Simulation summary

| formula | space group | case | theory | remark | result |
|---|---|---|---|---|---|
| β-tellurium dioxide | - | Te 3d5/2 core level | HSE06 hybrid DFT | - | core-level-to-VBM binding energy difference 571.21 eV |
| La5Sn3 | P63/mcm | - | r2SCAN meta-GGA | - | one-dimensional r.m.s. amplitude of vibration of lanthanum atoms at 298 K 0.113 Å; one-dimensional r.m.s. amplitude of vibration of tin atoms at 298 K 0.104 Å |
| ZnCaSb₂ | I4/mmm | - | r2SCAN meta-GGA | - | modulus of elasticity in shear 25 GPa; E 64 GPa |
| In₂Rh₂Mg | P4/mbm | - | r2SCAN meta-GGA | - | principal EFG component V_zz at the In site -8.56 ×10²¹ V/m²; electric field gradient asymmetry η at the indium nucleus 0.57; unsigned quadrupole coupling constant (QCC) of In 160 MHz; highest In NQR frequency 25.9 MHz |
| Cs3BaGe2Cl9 | P-3m1 | - | r²SCAN+rVV10 | - | cell volume per atom 32.8 Å3/atom |
| Co₃ScC | Pm3̄m | - | DFT-LDA | - | density of states within about 0.2 eV of the Fermi energy 0.419 states/eV per atom |
| AgW₅ | Cmmm | - | HSE06 hybrid DFT | doubtful: it includes the strain energy of another functional's geometry | enthalpy of formation 0.53 eV atom⁻¹ |
| CaCrC₂O₆ | P1̄ | - | r²SCAN+U | - | formation energy relative to the convex hull 74 meV/atom; crystal density 3.14 g/cc |
| AlCo₆Ge | P4/mmm | - | r2SCAN meta-GGA | - | dip position in the reflection spectrum 550 nm; dip reflectance 50 % |
| AlCu₄Sr₂Si₃ | P4̄m2 | - | r2SCAN meta-GGA | - | reflectance at 450 nm 35 %; reflectance at 550 nm 49 %; reflectance at 633 nm 55 %; reflectance at 650 nm 56 % |
| K₆OSe₂ | P3̄m1 | applied [11̄00]–[0001] shear of +4.5% | HSE06+BSE | - | median energy of optical transitions 4.988 eV |
| Co₄SrO₈ | C2/m | - | r²SCAN+U shifted to the HSE06 gap | - | refractive index n for 589 nm light polarised almost normal to the a–b plane 2.17; refractive index along the b axis at 589 nm 2.69; index of refraction at 4° to the a-axis for a wavelength of 589 nm 2.80 |
| Sb₂P₄O₁₃ | C2/c | - | r²SCAN+rVV10 | - | formation energy relative to the convex hull 0.0 meV/atom; cohesive energy per atom 5.12 eV atom⁻¹; crystal density 3.71 g/cc; ΔE_f with SOC -2.122 eV atom⁻¹ |
| olivine FeMgSiO₄ | - | - | r²SCAN+U | - | rms displacement u_rms of Mg along [100] at T = 298 K 0.069 Å; rms displacement of Mg along the b axis at 298 K 0.077 Å; root-mean-square displacement of magnesium along the c axis at 298 K 0.076 Å; rms displacement u_rms of Fe along [100] at T = 298 K 0.083 Å; rms displacement of Fe along the b axis at 298 K 0.073 Å; root-mean-square displacement of iron along the c axis at 298 K 0.068 Å |
| bismuth antimonide | R3m | - | r²SCAN+rVV10 | - | mean linear thermal expansion coefficient at 300 K within the full quasi-harmonic approximation (r2SCAN) 13.8 10⁻⁶/K; absolute ratio of negative- to positive-Grüneisen mode contributions to thermal expansion at 300 K, calculated with r²SCAN 3 % |
| Pd₂NbZr₇ | Amm2 | - | WC | - | density of states within about 0.4 eV of the Fermi energy 1.140 states/eV per atom |